Crystal	Space group	Method	Directionally averaged linear coefficient of thermal expansion (CTE) at room temperature [ppm/K]	Overall Grueneisen parameter (T = 300 K)	Isobaric heat capacity C_p at room temperature [J/(mol K)]	S at 298.15 K [J/(mol K)]	measured
As1 Ga2 P1	Cm, monoclinic	PET-OMAD-S (machine-learned potential)	5.721	0.684	91.08	122.76	GaP0.5As0.5 (alloy, F-43m): linear thermal expansion coefficient = 5.91 10⁻⁶/K (lattice constant measurements)